{"formula": "C₅H₅Cl₃GaN", "sg": "#14", "xc": "PET-MAD-S 1.6+D3(BJ) (machine-learned potential)", "Voigt–Reuss–Hill shear modulus [GPa]": 4.51, "Hill-averaged Young's modulus [GPa]": 11.62, "Poisson's ratio from the Hill-averaged bulk and shear moduli": 0.288}
{"formula": "I41md NbP(001) on P4/mmm TiAlN2(001) [rock salt (100)]", "xc": "r2SCAN+rVV10", "minimum interfacial distance [Å]": 2.52, "contact potential [eV]": 2.73}